First-principles data

Calculations on rhombohedral Ag2CuBrCl3 (No. 166) with HSE06 yield a largest sphere-integrated Cu moment magnitude of 0.61 μB and a largest sphere-integrated Br moment magnitude of 0.12 μB.